- Fe<sub>2</sub>CoB<sub>2</sub> (P4/mbm): PBEsol total magnetic moment per formula unit 4.24 Bohr magnetons
- ZnBeO<sub>2</sub> (I-42d): r2SCAN total magnetic moment per formula unit 0.00 Bohr magnetons
- MnPtTe (R3m): LDA total magnetic moment per formula unit 0.00 Bohr magnetons
- AgMgRhBr<sub>6</sub> (Fdd2): r2SCAN+rVV10 total magnetic moment per formula unit 0.00 Bohr magnetons
- AsBaCuSe3 (P-3): r2SCAN+rVV10 total magnetic moment per formula unit 0.00 Bohr magnetons
- Fe<sub>4</sub>B<sub>3</sub> (C2/c): r2SCAN total magnetic moment per formula unit 7.96 Bohr magnetons
- SrNi<sub>5</sub>P<sub>3</sub> (Cmcm): r2SCAN total magnetic moment per formula unit 0.00 Bohr magnetons
- Ga<sub>2</sub>O<sub>3</sub> (Cc): r2SCAN total magnetic moment per formula unit 0.00 Bohr magnetons
- Sc<sub>2</sub>Zr<sub>4</sub>O<sub>8</sub>Se<sub>2</sub>S (P-3m1): r2SCAN+rVV10 total magnetic moment per formula unit 0.00 Bohr magnetons
- LiNpCl6 (R-3): r2SCAN+rVV10 total magnetic moment per formula unit 2.0 Bohr magnetons
- LiOsCl<sub>6</sub> (R-3): HSE06 (remark: another spin order may be lower) total magnetic moment per formula unit 3.00 Bohr magnetons
- Na<sub>5</sub>IO<sub>6</sub> (C2/m): r2SCAN+rVV10 total magnetic moment per formula unit 0.00 Bohr magnetons
- Ni<sub>2</sub>Sc<sub>2</sub>Te<sub>5</sub> (C2/m): r2SCAN+rVV10 total magnetic moment per formula unit 0.00 Bohr magnetons
- Hf<sub>2</sub>Zr<sub>4</sub>Fe<sub>9</sub>Co<sub>3</sub> (P-3m1): r2SCAN total magnetic moment per formula unit 21.09 Bohr magnetons
- SbTe (P-3m1): r2SCAN+rVV10 total magnetic moment per formula unit 0.00 Bohr magnetons
- Cr<sub>3</sub>CoP<sub>4</sub> (Pm): r2SCAN total magnetic moment per formula unit 3.10 Bohr magnetons